First-principles data

Formula  Symmetry  System  Functional  Remark  Result
Sr3Ga2As4  C2/c  carriers: electrons  a model fitted to full electron-phonon transport (PBEsol, on bands fitted to HSE06's)  not converged  maximum n-type power factor (direction-averaged, from a model fitted to full matrix elements) 7.5 μW/(cm K²)
Ca3Ta2O8  C2/c  -  r²SCAN  -  m_h* (∥ c) 1.2 m_e
CaNbF7  P2_1/m, No. 11  electron carriers  r2SCAN + SOC  The electrons are so heavy that they may hop rather than move in bands, which the calculation assumes  thermoelectric power at room temperature and a carrier density of 1e+18 cm⁻³ -805 uV/K; thermoelectric power at room temperature and a carrier density of 1e+19 cm⁻³ -607 uV/K; thermoelectric power at room temperature and a carrier density of 1e+20 cm⁻³ -408 uV/K; thermoelectric power at room temperature and a carrier density of 1e+21 cm⁻³ -210 uV/K
La5Y3Se8  R-3m, No. 166  -  r2SCAN+rVV10  -  EFG V_zz (Y) 0.44 ×10²¹ V/m²; quadrupole asymmetry parameter for yttrium 0.69
TaNb6Ge  R-3m  -  r²SCAN  metallic, and in good metals electrons carry most of the heat  K/G 3.98; longitudinal wave velocity 5.01 km s⁻¹; shear sound velocity 2.17 km s⁻¹; mean sound velocity v_m 2.45 km s⁻¹; θ_D 281 K; minimum phonon thermal conductivity 0.77 W m⁻¹ K⁻¹
Ba2Au5Zn5  Amm2, No. 38  -  r²SCAN  -  interband imaginary permittivity ε″ at 3 eV 9.5; interband imaginary permittivity ε″ at 5 eV 5.2
Pd5CdAl4  P4/mmm, No. 123  -  r²SCAN  -  electron occupation of the 4d subshell per palladium atom 9.4; DOS-weighted average of E − E_F over occupied Pd 4d states -3.90 eV; electron occupation of the 4d subshell per cadmium atom 10; DOS-weighted average of E − E_F over occupied Cd 4d states -9.26 eV; electron occupation of the 3p subshell per aluminum atom 2.2; DOS-weighted average of E − E_F over occupied Al 3p states -4.26 eV
La4Ni3O8  I4/mmm  at 300 K  r2SCAN+U  -  phonon thermal conductivity (κ_ph) 4.9 W m⁻¹ K⁻¹; lattice thermal conductivity without isotope scattering 4.9 W m⁻¹ K⁻¹; κ_lat (grain size 100 nm) 3.8 W m⁻¹ K⁻¹; lattice thermal diffusivity α_L 1.9 mm²/s; constant-volume heat capacity 2.56 MJ/(m³ K); heat-capacity-weighted relative anharmonic linewidth (% of phonon frequency) 3.2
Nb3As  Pm-3n, No. 223  -  r²SCAN  -  lowest Γ-point phonon frequency excluding acoustic modes (imaginary reported as negative) 137.3 cm-1; λ 0.389; electron mean free path at room temperature 4.954 nm
CaSn2Se3  Immm, No. 71  -  r²SCAN  doubtful  ⟨ε_∞⟩ 15.82; n_avg (long-wavelength limit, mean over directions) 3.977
FePt6Au  P4/mmm, No. 123  -  r²SCAN  -  average Bader charge of Fe 1.07 e; average Bader charge of Pt -0.18 e; average Bader charge of Au 0.03 e
C3H5N3O4S  P-1, No. 2  -  r2SCAN+rVV10  -  electron effective mass at 23° from the normal to the bc plane 3.2 m_e; electron m* at 13° relative to the c axis 4.9 m_e; electron effective mass at 3° from the normal to the ac plane 32 m_e
Sr5Bi2Te2S6  P-3m1  -  HSE06 + SOC  -  undoped a-axis Seebeck coefficient at room temperature -555 uV/K; undoped a-axis Seebeck coefficient at 600 K -332 uV/K; undoped a-axis Seebeck coefficient at 900 K -244 uV/K
LiNi2Al  P4/mmm, No. 123  -  r2SCAN+rVV10  -  volume 11.1 Å³ per atom
La2Mo2O7  I4_1/a, No. 88  -  r2SCAN+U  -  average Bader charge of La 2.16 e; average Bader charge of Mo 2.37 e; average Bader charge of O -1.29 e
ZrHI3  Ima2, No. 46  -  r2SCAN + SOC  -  E_g (r2SCAN+SOC) 2.06 eV
Rb2AgMnBr5  Cmc2_1, No. 36  -  r2SCAN+U+rVV10  -  max. atomic-sphere spin moment m_s 4.49 μB; E(best non-AM order) − E(best AM order) -8.8 meV per magnetic atom
K4Mg3VF12  Im-3m, No. 229  -  r2SCAN+U  -  Mg–F nearest-neighbor distance 1.96 Å; V–F nearest-neighbor distance 2.06 Å; K–F nearest-neighbor distance 2.84 Å
ordered Zr0.5Ti0.5NbSi  P4mm, No. 99  -  r²SCAN  -  DOS near E_F (about ±0.2 eV) 0.447 states/eV per atom
NaIn(IO3)4  P21/c  -  r2SCAN+rVV10  -  energy spacing of the two uppermost valence bands 0.00 eV
LaScRh2Ga2  P-3m1, No. 164  -  r²SCAN  -  shear modulus of elasticity 37.1 GPa; Young's modulus of elasticity 99.1 GPa; Poisson ratio 0.33; mass density 7.43 g/cm3; bulk modulus 97.4 GPa; universal anisotropy index A^U 1.3
manganese aluminum  P4/mmm, No. 123  -  HSE  doubtful; without LO-TO splitting  ω_max(Γ) 282 cm-1
CaHfCl6  P-31c, No. 163  -  r2SCAN+rVV10  -  K/G 2.11; longitudinal wave velocity 2.67 km s⁻¹; shear sound velocity 1.44 km s⁻¹; mean sound velocity v_m 1.61 km s⁻¹; θ_D 158 K; minimum phonon thermal conductivity 0.33 W m⁻¹ K⁻¹
TiMo3  R-3m, No. 166  (11-20)-plane biaxial strain: +1.5%  EAM (force field)  -  volume 16.3 Å³ per atom
CsTaI6  C2/c, No. 15  -  r2SCAN+rVV10 shifted to the HSE06 gap  -  n (λ = 589 nm, E at 39° to a) 3.52; index of refraction at 589 nm for light polarized 28° from the c-axis 3.62; refractive index at 589 nm for light polarized along b 3.66
Ba3FeSb2O9  C2/m, No. 12  -  r2SCAN+U  -  ρλ along the worst axis 494 ×10⁻¹⁶ Ω m²
AgCu2F6  P2_1/c, No. 14  -  r2SCAN+U  -  max. atomic-sphere spin moment m_s 0.78 μB; E(best non-AM order) − E(best AM order) -2.0 meV per magnetic atom
Mg8Sn  I4/mmm  -  r²SCAN  -  optical dielectric constant (real part, 633 nm) -29; ε″(633 nm) 16
La11Pd4Ge6  C2/m, No. 12  -  r²SCAN  -  electron occupation of the 5d subshell per lanthanum atom 2.0; DOS-weighted average of E − E_F over occupied La 5d states -1.78 eV; electron occupation of the 4f subshell per lanthanum atom 0.2; DOS-weighted average of E − E_F over occupied La 4f states -1.49 eV; electron occupation of the 4d subshell per palladium atom 9.2; DOS-weighted average of E − E_F over occupied Pd 4d states -3.46 eV
Rh (001)/VN (110) interface  -  -  r2SCAN+rVV10  -  ideal work of separation 4.08 J m-2; work of adhesion W_ad (at most 2γ_metal) 4.08 J m-2; θ_c 70.9 degrees; interfacial separation 1.72 Å
Sr2V2O7  C2/m  Si on V's site  r2SCAN with HSE06 band edges  further charges may be stable  zero-phonon energy for electron capture at a centre of charge 0 3.15 eV; E_rel (e⁻ capture at q = 0) 0.92 eV; mean phonon energy of the q → q − 1 electron-capture transition with q = 0 61 meV; lower limit on the Huang–Rhys factor for electron capture by a center of charge 0 15.0; peak photon energy emitted if electron capture by the 0 charge state is radiative 2.23 eV
Cs4Sn3PbSb4  P3m1, No. 156  (10-10)-plane biaxial strain: -1.6%  HSE  -  volume 41.2 Å³ per atom